Computed values

Formula, Symmetry, Theory, Remark, Result
Ta4Nb2Si3C3, "C2/c, No. 15", r2SCAN, -, cell volume 661.4 Å³; number of formula units Z 4; volume per atom 13.78 Å³
Hf2PtS3Se3, "Cm, No. 8", r2SCAN+D3(BJ), -, unit cell volume (18 atoms) 401.1 Å³
Pa2GeO6, "C2/c, No. 15", r2SCAN, -, unit cell volume (36 atoms) 532.4 Å³
Nb2Mo3, C2/m, BLYP, -, cell volume 173.1 Å³; number of atoms in the cell 10
Ag3CuS2, "I41/a, No. 88", PBEsol, -, volume of the unit cell 868.0 Å³; number of formula units Z 8
CaScPd2, "Fm-3m, No. 225", PBE, -, cell volume 317.1 Å³; number of formula units Z 4
Ga6N5P, P3m1, PET-OMat-S (machine-learned potential), -, volume of the unit cell 156.1 Å³; number of atoms in the cell 12
NaAg7(P2O7)4, "C2, No. 5", r2SCAN, -, unit-cell volume (88 atoms) 1113 Å³; volume per atom 12.65 Å³
Cu2CdSiSSe3, "Cm, No. 8", PET-OMat-S (machine-learned potential), -, volume of the conventional unit cell (Z = 2) 353.5 Å³; volume per atom 22.10 Å³
Li4BrF3, "P-62c, No. 190", r2SCAN, -, conventional cell volume 234.1 Å³; number of formula units Z 2
InGa3P2Bi2, "Amm2, No. 38", SevenNet-0 (machine-learned potential), doubtful: it relaxed to a cell whose proportions differ from the given one's by over 8%, unit cell volume 451.9 Å³; number of atoms in the cell 16
Sc4InBiN2, "P-6m2, No. 187", PET-MAD-S 1.6 (machine-learned potential), -, unit cell volume 138.4 Å³; number of formula units Z 1
Ag7Sn2, "P-3m1, No. 164", PET-OMat-S (machine-learned potential), -, volume of the unit cell (9 atoms) 174.6 Å³
B11 TiAu, -, "PET-OMATPES (a learned potential that was trained on r2SCAN), at its own relaxed structure and not DFT's", -, unit cell volume (Z = 2) 67.24 Å³; volume per atom 16.81 Å³
MnTa4S8, "P63/mmc, No. 194", r2SCAN, -, unit-cell volume (Z = 2) 485.4 Å³
HBr2, "P21/c, No. 14", r2SCAN+rVV10, -, unit-cell volume (12 atoms) 299.3 Å³
CoTiNi2Ge4, "Pm, No. 6", PBEsol, -, unit cell volume 112.4 Å³; number of atoms in the cell 8; volume per atom 14.05 Å³
ScAgSe2, "P3m1, No. 156", MACE-MPA-0 (machine-learned potential), -, volume of the unit cell 97.72 Å³; number of formula units Z 1
GaAl3As2BiSb, "Cm, No. 8", WC, -, unit cell volume (Z = 2) 431.4 Å³
MoPt4Se10, "C2/m, No. 12", r2SCAN+rVV10, -, unit cell volume 647.0 Å³; number of atoms in the cell 30; volume per atom 21.57 Å³
MgAu2F8, P21/c, r2SCAN, -, volume of the unit cell (Z = 2) 306.9 Å³
SrAl2S4 (strontium thioaluminate), "I422, No. 97", r2SCAN+D3(BJ)-ATM, -, cell volume V (14 atoms) 325.0 Å³; volume per atom 23.21 Å³
Ac4SbAs2N, I-42d, r2SCAN, -, unit cell volume (Z = 4) 1021 Å³
TaSbO5, "Pmc21, No. 26", PBEsol, -, cell volume V 193.2 Å³; number of formula units Z 2; volume per atom 13.80 Å³